According to r2SCAN+rVV10, BiICl4 [C2/c, #15] has an IE (monolayer) of 7.23 eV, a monolayer electron affinity χ of 4.50 eV, a layer thickness z_max − z_min from atomic coordinates of 6.55 Å, an interlayer distance in the bulk crystal of 9.92 Å and a minimum interlayer atom–atom distance of 3.64 Å.